Q: What does HSE give for Ca2Na3TeO6 (C2/m, no. 12)?
A: The calculated band gap is 0.22 eV.